Task: estimate the r²SCAN + spin-orbit coupling result for p-type carriers in orthorhombic bismuth indium selenide (BiInSe3) in No. 36 (remark: The undoped crystal's own electrons and holes change the coefficient by 10 μV/K or more up to 10¹⁸ per cm³ at 900 K, and the second set's often at heavier doping and lower temperature too. Those values hang on the gap, and on giving electrons and holes the same relaxation time. r2SCAN usually makes a gap too narrow. HSE06 gives these bands a gap of 1.15 eV).
Answer: Seebeck coefficient S at T = 600 K and doping concentration 1e+18 cm⁻³ 652 μV/K, Seebeck coefficient S at T = 600 K and doping concentration 1e+19 cm⁻³ 456 μV/K, Seebeck coefficient S at T = 600 K and doping concentration 1e+20 cm⁻³ 268 μV/K and Seebeck coefficient S at T = 600 K and doping concentration 1e+21 cm⁻³ 106 μV/K

Task: estimate the r²SCAN + spin-orbit coupling result for n-type conduction in rhombohedral scandium gallium oxide (ScGaO3) in No. 148.
Answer: Seebeck coefficient S at T = 600 K and doping concentration 1e+18 cm⁻³ -834 μV/K, Seebeck coefficient S at T = 600 K and doping concentration 1e+19 cm⁻³ -636 μV/K, Seebeck coefficient S at T = 600 K and doping concentration 1e+20 cm⁻³ -437 μV/K and Seebeck coefficient S at T = 600 K and doping concentration 1e+21 cm⁻³ -238 μV/K

Q: What does r²SCAN + spin-orbit coupling give for n-type conduction in orthorhombic NaGe2N3 in No. 36?
A: The Seebeck coefficient S at T = 600 K and doping concentration 1e+18 cm⁻³ is -421 μV/K, the Seebeck coefficient S at T = 600 K and doping concentration 1e+19 cm⁻³ is -230 μV/K and the Seebeck coefficient S at T = 600 K and doping concentration 1e+20 cm⁻³ is -80 μV/K.

Task: estimate the r²SCAN + spin-orbit coupling result for electrons in Sr4SeS3 in P4/mmm.
Answer: Seebeck coefficient S at T = 600 K and doping concentration 1e+18 cm⁻³ -585 μV/K, Seebeck coefficient S at T = 600 K and doping concentration 1e+19 cm⁻³ -388 μV/K, Seebeck coefficient S at T = 600 K and doping concentration 1e+20 cm⁻³ -198 μV/K and Seebeck coefficient S at T = 600 K and doping concentration 1e+21 cm⁻³ -57 μV/K

Q: What does r²SCAN + spin-orbit coupling give for n-type conduction in rhombohedral lanthanum bismuth oxide (LaBiO3) in No. 161?
A: The Seebeck coefficient S at T = 600 K and doping concentration 1e+18 cm⁻³ is -742 μV/K, the Seebeck coefficient S at T = 600 K and doping concentration 1e+19 cm⁻³ is -544 μV/K, the Seebeck coefficient S at T = 600 K and doping concentration 1e+20 cm⁻³ is -346 μV/K and the Seebeck coefficient S at T = 600 K and doping concentration 1e+21 cm⁻³ is -150 μV/K.

Task: estimate the HSE06 + spin-orbit coupling result for n-type conduction in tetragonal tantalum vanadium oxide (Ta9VO25) in No. 82.
Answer: Seebeck coefficient S at T = 600 K and doping concentration 1e+18 cm⁻³ -648 μV/K, Seebeck coefficient S at T = 600 K and doping concentration 1e+19 cm⁻³ -450 μV/K, Seebeck coefficient S at T = 600 K and doping concentration 1e+20 cm⁻³ -250 μV/K and Seebeck coefficient S at T = 600 K and doping concentration 1e+21 cm⁻³ -67 μV/K

Q: What does HSE06 + spin-orbit coupling give for electrons in Ca2Ge in Pnma?
A: The Seebeck coefficient S at T = 600 K and doping concentration 1e+18 cm⁻³ is -502 μV/K, the Seebeck coefficient S at T = 600 K and doping concentration 1e+19 cm⁻³ is -312 μV/K, the Seebeck coefficient S at T = 600 K and doping concentration 1e+20 cm⁻³ is -169 μV/K and the Seebeck coefficient S at T = 600 K and doping concentration 1e+21 cm⁻³ is -76 μV/K.

Q: What does r²SCAN + spin-orbit coupling give for n-type conduction in tetragonal CuAl3P2Se2 in No. 115 (remark: The undoped crystal's own electrons and holes change the coefficient by 10 μV/K or more up to 10¹⁸ per cm³ at 900 K, and the second set's often at heavier doping and lower temperature too. Those values hang on the gap, and on giving electrons and holes the same relaxation time. r2SCAN usually makes a gap too narrow. HSE06 gives these bands a gap of 1.87 eV)?
A: The Seebeck coefficient S at T = 600 K and doping concentration 1e+18 cm⁻³ is -569 μV/K, the Seebeck coefficient S at T = 600 K and doping concentration 1e+19 cm⁻³ is -372 μV/K, the Seebeck coefficient S at T = 600 K and doping concentration 1e+20 cm⁻³ is -186 μV/K and the Seebeck coefficient S at T = 600 K and doping concentration 1e+21 cm⁻³ is -58 μV/K.

Q: What does r²SCAN + spin-orbit coupling give for n-type conduction in monoclinic Ca3Si2O7 in No. 14?
A: The Seebeck coefficient S at T = 600 K and doping concentration 1e+18 cm⁻³ is -505 μV/K, the Seebeck coefficient S at T = 600 K and doping concentration 1e+19 cm⁻³ is -309 μV/K and the Seebeck coefficient S at T = 600 K and doping concentration 1e+20 cm⁻³ is -132 μV/K.

Task: estimate the HSE06 + spin-orbit coupling result for p-type carriers in orthorhombic barium tungsten oxide (Ba2WO5) in No. 62 (remark: The holes are so heavy that they may hop rather than move in bands, which the calculation assumes).
Answer: Seebeck coefficient S at T = 600 K and doping concentration 1e+18 cm⁻³ 811 μV/K, Seebeck coefficient S at T = 600 K and doping concentration 1e+19 cm⁻³ 613 μV/K, Seebeck coefficient S at T = 600 K and doping concentration 1e+20 cm⁻³ 414 μV/K and Seebeck coefficient S at T = 600 K and doping concentration 1e+21 cm⁻³ 216 μV/K

Task: estimate the r²SCAN + spin-orbit coupling result for p-type carriers in hexagonal Y3CuSiS7 in No. 173.
Answer: Seebeck coefficient S at T = 600 K and doping concentration 1e+18 cm⁻³ 678 μV/K, Seebeck coefficient S at T = 600 K and doping concentration 1e+19 cm⁻³ 480 μV/K, Seebeck coefficient S at T = 600 K and doping concentration 1e+20 cm⁻³ 284 μV/K and Seebeck coefficient S at T = 600 K and doping concentration 1e+21 cm⁻³ 105 μV/K

Task: estimate the HSE06 + spin-orbit coupling result for n-type conduction in tetragonal AgCuHgSiS4 in No. 82.
Answer: Seebeck coefficient S at T = 600 K and doping concentration 1e+18 cm⁻³ -390 μV/K, Seebeck coefficient S at T = 600 K and doping concentration 1e+19 cm⁻³ -202 μV/K and Seebeck coefficient S at T = 600 K and doping concentration 1e+20 cm⁻³ -77 μV/K